Task: estimate the r²SCAN result for skutterudite cobalt triphosphide.
Answer: polycrystalline elastic modulus E 307 GPa, isotropic Poisson's ratio 0.171, single-crystal elastic constant C11 342 GPa, single-crystal elastic constant C12 62.5 GPa, single-crystal elastic constant C13 62.5 GPa and single-crystal elastic constant C33 342 GPa